Q: What does r2SCAN give for Ta3NiC (Cmcm)?
A: The cell volume V is 279.2 Å³, the number of atoms in the cell is 20 and the volume per atom is 13.96 Å³.